PBEsol gives NdSbTe [#129] a conventional cell volume (6 atoms) of 170.3 Å³ and a volume per atom of 28.38 Å³.